We ran r2SCAN+rVV10 on Ba$_3$O$_2$At$_2$ in No. 12 and found that its hole mass (along b) is 2.2 m_e and its hole mass (along a) is 20 m_e.
We ran r²SCAN on LiBa3RuO6 in R-3c and found that its hole mass (in the ab plane) is 18 m_e and its hole mass (along c) is 14 m_e.
We ran r2SCAN+rVV10 on uzonite (tetraarsenic pentasulfide) and found that its hole mass (along b) is 0.94 m_e, its hole mass (at 11° from the normal to the ab plane) is 1.3 m_e and its hole mass (at 11° from a) is 5.2 m_e.
When C$_{11}$H$_8$Br$_3$O$_7$Re in No. 2 is calculated with r2SCAN+rVV10, the hole mass (at 15° from [110]) is 2.4 m_e, the hole mass (at 17° from the normal to the ab plane) is 6.1 m_e and the hole mass (at 19° from [1−1−1]) is 16 m_e.
When Mo$_2$NpNaO$_8$ in No. 82 is calculated with r²SCAN, the hole mass (in the ab plane) is 7.5 m_e and the hole mass (along c) is 8.9 m_e.
When NiTlKF$_6$ in No. 163 is calculated with r2SCAN+U, the hole mass (in the ab plane) is 36 m_e.
We ran r²SCAN on In5GaS7 in P21/m and found that its hole mass (at 15° from the normal to the ab plane) is 0.41 m_e, its hole mass (along b) is 0.47 m_e and its hole mass (at 15° from a) is 1.2 m_e.
We ran r2SCAN+rVV10 on MgNa$_4$Si$_2$Te$_6$ in No. 5 and found that its hole mass (along b) is 1.0 m_e, its hole mass (along c) is 1.8 m_e and its hole mass (normal to the bc plane) is 5.1 m_e.
When In$_2$YTlO$_6$ in No. 146 is calculated with r²SCAN, the hole mass (in the ab plane) is 3.5 m_e and the hole mass (along c) is 2.9 m_e.
We ran r2SCAN+U on TiPtMnO$_6$ in No. 163 and found that its hole mass (in the ab plane) is 5.3 m_e and its hole mass (along c) is 1.7 m_e.
We ran r2SCAN+rVV10 on SBr$_3$Cl in No. 31 and found that its hole mass (along a) is 0.48 m_e and its hole mass (along c) is 1.1 m_e.
When HfAgCsSe$_3$ in No. 11 is calculated with r2SCAN+rVV10, the hole mass (along b) is 0.32 m_e, the hole mass (along [101]) is 1.0 m_e and the hole mass (at 8° from [10−1]) is 23 m_e.
When Ir$_2$SrO$_6$ in No. 162 is calculated with r²SCAN, the hole mass (in the ab plane) is 2.8 m_e and the hole mass (along c) is 9.8 m_e.
We ran r²SCAN on Ag3CuSe2 in Ibam and found that its hole mass (along c) is 0.74 m_e, its hole mass (along b) is 0.85 m_e and its hole mass (along a) is 2.5 m_e.
When HfGaRbSe$_3$ in No. 11 is calculated with r2SCAN+rVV10, the hole mass (at 2° from [101]) is 0.63 m_e, the hole mass (along b) is 1.1 m_e and the hole mass (at 18° from [10−1]) is 16 m_e.
When trilithium hexafluoroaluminate in No. 33 is calculated with r²SCAN, the hole mass (along b) is 3.7 m_e, the hole mass (along c) is 15 m_e and the hole mass (along a) is 17 m_e.
We ran r²SCAN on Cr$_2$ScK$_3$S$_6$ in No. 12 and found that its hole mass (at 15° from a) is 2.8 m_e, its hole mass (along b) is 3.7 m_e and its hole mass (at 15° from the normal to the ab plane) is 8.3 m_e.
We ran r2SCAN+rVV10 on Tc$_3$Se$_4$I in No. 14 and found that its hole mass (at 20° from a) is 0.80 m_e, its hole mass (along b) is 1.2 m_e and its hole mass (at 11° from [101]) is 1.4 m_e.
We ran r²SCAN on BeZn$_3$O$_4$ in No. 31 and found that its hole mass (along a) is 1.1 m_e, its hole mass (along b) is 2.4 m_e and its hole mass (along c) is 3.2 m_e.
We ran r²SCAN on Ca2Mg5Si8O22(OH)2 in C2/m and found that its hole mass (at 28° from the normal to the ab plane) is 2.0 m_e and its hole mass (at 3° from [10−1]) is 12 m_e.
We ran r2SCAN+U on cobalt pyroborate in No. 2 and found that its hole mass (along a) is 4.0 m_e.
When CuRb$_2$Br$_2$Cl$_2$ in No. 64 is calculated with r2SCAN+rVV10, the hole mass (along b) is 0.85 m_e and the hole mass (along c) is 0.86 m_e.
When ordered Rb$_{1.5}$K$_{0.5}$RuO$_4$ in No. 164 is calculated with r²SCAN, the hole mass (in the ab plane) is 19 m_e and the hole mass (along c) is 44 m_e.
When V$_2$Mn$_5$Pb$_3$O$_{16}$ in No. 164 is calculated with r2SCAN+U, the hole mass (in the ab plane) is 6.2 m_e.
When InCm2SbO7 in Imma is calculated with r²SCAN, the hole mass (along a) is 1.3 m_e, the hole mass (along b) is 5.8 m_e and the hole mass (along c) is 8.6 m_e.
When CoGaO3 in R-3 is calculated with r2SCAN+U, the hole mass (in the ab plane) is 2.6 m_e and the hole mass (along c) is 3.2 m_e.
When BiCu$_2$O$_6$As in No. 62 is calculated with r²SCAN, the hole mass (along b) is 2.5 m_e, the hole mass (along c) is 4.4 m_e and the hole mass (along a) is 6.9 m_e.
When brownmillerite FeMnCa$_2$O$_5$ is calculated with r2SCAN+U, the hole mass (along c) is 4.7 m_e, the hole mass (along a) is 6.1 m_e and the hole mass (along b) is 15 m_e.
When BiBaK$_2$H in No. 123 is calculated with r2SCAN+rVV10, the hole mass (in the ab plane) is 0.22 m_e and the hole mass (along c) is 3.9 m_e.
When Pd$_3$Se$_2$S in No. 135 is calculated with r²SCAN, the hole mass (in the ab plane) is 4.1 m_e and the hole mass (along c) is 2.5 m_e.
When NaTcO(PO4) in C2/c is calculated with r²SCAN, the hole mass (along c) is 0.35 m_e, the hole mass (normal to the bc plane) is 32 m_e and the hole mass (along b) is 41 m_e.
When NH$_4$BH$_4$ in No. 28 is calculated with r2SCAN+rVV10, the hole mass (along c) is 0.56 m_e, the hole mass (along a) is 9.2 m_e and the hole mass (along b) is 15 m_e.